Simulation summary

Formula  Space group  System  Theory  Remark  Result
hexagonal MoVSe4 (molybdenum vanadium selenide)  P-6m2, #187  neutral vanadium antisite on the Mo site, 24-atom cell  HSE06+D3(BJ)-ATM  -  total spin magnetic moment of the cell 4.988 μ_B; largest single-site spin moment (m_max) 1.278 μ_B
InCrBF6  P1  Cu substituting for Cr, 1 in 4  optB86b-vdW+U  -  total spin magnetic moment of the cell 13 μ_B; largest single-site spin moment (m_max) 3.818 μ_B
monoclinic KLuW2O8  -  neutral point defect Va_O (site 2 of 4), 24-atom cell  r2SCAN+D3(BJ)-ATM  -  total spin magnetic moment of the cell 2 μ_B; largest single-site spin moment (m_max) 0.642 μ_B
monoclinic HfGe3Si2N8  C2/m, #12  point defect C_N (next to 1 Ge, 1 Hf and 2 Si), 1 in 16  GGA-PBEsol  -  total spin magnetic moment of the cell 0.916 μ_B; largest single-site spin moment (m_max) 0.193 μ_B
GaAl4B3N8  Cm  neutral Al vacancy (site 4 of 4), 32-atom cell  r2SCAN+D4  -  total spin magnetic moment of the cell 3 μ_B; largest single-site spin moment (m_max) 0.590 μ_B
La3SbO7  Cmcm  neutral La vacancy (7-fold site), 44-atom cell  GGA-PBEsol  -  total spin magnetic moment of the cell 2.967 μ_B; largest single-site spin moment (m_max) 0.427 μ_B
HfGeO4  C2/c  Ta substituting for Hf, 1 in 4  SCAN+rVV10  -  total spin magnetic moment of the cell 1 μ_B; largest single-site spin moment (m_max) 0.734 μ_B
rhombohedral ThNF  R-3m, #166  point defect Ta_Th, 1 in 8  GGA-PBEsol  -  total spin magnetic moment of the cell 1 μ_B; largest single-site spin moment (m_max) 0.041 μ_B
monoclinic Zn3SbI3  Pm, #6  neutral point defect Zn_Sb, 28-atom cell  r²SCAN  doubtful: the moment doesn't fit the electron count, so bands are partly filled on this k-mesh  total spin magnetic moment of the cell 0.857 μ_B; largest single-site spin moment (m_max) 0.082 μ_B
cubic Mn2CoAl intermetallic  F-43m, #216  point defect Zn_Mn (next to 4 Co and 4 Mn), 1 in 16  r²SCAN  -  total spin magnetic moment of the cell 59 μ_B; largest single-site spin moment (m_max) 3.600 μ_B
CuHgSeBr  Pmma  Sb substituting for Hg (site 2 of 2), 1 in 8  AM05  doubtful: the moment doesn't fit the electron count, so bands are partly filled on this k-mesh  total spin magnetic moment of the cell 0.554 μ_B; largest single-site spin moment (m_max) 0.172 μ_B
hcp Co  P63/mmc, #194  point defect Hf_Co, 1 in 36  GGA-PBEsol  doubtful  total spin magnetic moment of the cell 53.31 μ_B
tetragonal BeCu2Cl4 (beryllium copper chloride)  I-42m, #121  neutral point defect Cu_i, 35-atom cell  BEEF-vdW  -  total spin magnetic moment of the cell 0.999 μ_B; largest single-site spin moment (m_max) 0.153 μ_B
CsCu3O2  P-3m1  Mn substituting for Cu, 1 in 18  GGA-PBEsol  -  total spin magnetic moment of the cell 4 μ_B; largest single-site spin moment (m_max) 3.263 μ_B
cubic Rb2MgMnF6 (rubidium magnesium manganese fluoride)  Fm-3m, #225  neutral point defect Li_i, 40-atom cell  MS-PBEl  -  total spin magnetic moment of the cell 19.07 μ_B; largest single-site spin moment (m_max) 4.441 μ_B
CTAS (Ca3Al3Si2TaO14)  -  point defect Ge_Al, 1 in 9  BEEF-vdW  doubtful: the cell isn't fully relaxed  total spin magnetic moment of the cell 0.999 μ_B; largest single-site spin moment (m_max) 0.288 μ_B
monoclinic CuFe4NiO8 (copper iron nickel oxide)  C2/m, #12  point defect Mn_Fe (4-fold site), 12.5% Mn  r²SCAN  doubtful  total spin magnetic moment of the cell 40.99 μ_B; largest single-site spin moment (m_max) 4.074 μ_B
rhombohedral Li2TlBiCl6 (lithium thallium bismuth chloride)  R-3, #148  neutral point defect Tl_i, 30-atom cell  SOGGA  -  total spin magnetic moment of the cell 0.999 μ_B; largest single-site spin moment (m_max) 0.401 μ_B
trigonal MnSb2O6  P-31m, #162  neutral point defect Mn_Sb, 27-atom cell  r²SCAN  -  total spin magnetic moment of the cell 17 μ_B; largest single-site spin moment (m_max) 4.270 μ_B
Ge6SnSe8  -  point defect As_Se (site 4 of 4) in a sheet, 1 in 16  GGA-PBEsol  -  total spin magnetic moment of the cell 1 μ_B; largest single-site spin moment (m_max) 0.137 μ_B
LiFeSiO4  Pc  Na substituting for Li, 1 in 4  r²SCAN  -  total spin magnetic moment of the cell 20 μ_B; largest single-site spin moment (m_max) 3.889 μ_B
minium (Pb3O4)  -  point defect Rh_Pb (6-fold site), 1 in 12  DD-r2SCANH  -  total spin magnetic moment of the cell 1 μ_B; largest single-site spin moment (m_max) 0.599 μ_B
trigonal Mg2SiO4  P-3m1, #164  point defect Pt_Mg (site 2 of 2), 25% Pt  MS-B86bl  -  total spin magnetic moment of the cell 2 μ_B; largest single-site spin moment (m_max) 1.305 μ_B
AlVO4  F-43m  Pb substituting for Al, 1 in 8  HLE16  -  total spin magnetic moment of the cell 0.999 μ_B; largest single-site spin moment (m_max) 0.203 μ_B